Calculated properties

At the r²SCAN level, Mg2Si (Fm-3m) shows a unit cell volume (12 atoms) of 253.4 Å³ and a volume per atom of 21.11 Å³.
According to GGA-PBEsol, In2NSb (P3m1) has a cell volume of 93.83 Å³ and a number of formula units Z of 1.
At the r²SCAN level, RbLiMnO2 (C2/m) shows a volume of the unit cell of 280.0 Å³ and a number of formula units Z of 4.
At the GGA-PBEsol level, In7Te10 (R32) shows a unit cell volume (hexagonal axes, 102 atoms) of 3612 Å³.
According to GGA-PBE, HfZrN2 (P-6m2) has a unit cell volume of 48.91 Å³ and a number of formula units Z of 1.
At the GGA-PBE level, GaAlAs2 (C222) shows a cell volume V of 570.9 Å³ and a number of atoms in the cell of 24.
According to GGA-PBEsol, Heusler NbNi2Ga (Fm-3m) has a volume of the unit cell of 206.9 Å³ and a number of atoms in the cell of 16.
According to r²SCAN+rVV10, Hg2PtSe2 (Pbam) has a cell volume (Z = 2) of 224.8 Å³ and a volume per atom of 22.48 Å³.
At the r²SCAN+rVV10 level, BiPt2TeBr2 (Pmmm) shows a unit cell volume of 331.4 Å³ and a number of atoms in the cell of 12.
According to GGA-PBEsol, IrCoNiAl3 (Amm2) has a unit cell volume of 146.8 Å³ and a number of formula units Z of 2.
At the GGA-PBE level, Fe8Co5Pd3 (Cmm2) shows a unit cell volume of 399.0 Å³ and a number of formula units Z of 2.
According to r²SCAN+rVV10, CuNbS3 (C2/m) has a unit-cell volume of 390.8 Å³ and a number of atoms in the cell of 20.